Cu2 Pb1 S2 Te1 in No. 44, at 1 GPa / PBEsol+DMFT / electronic heat capacity coefficient 11.514 mJ/(mol K²)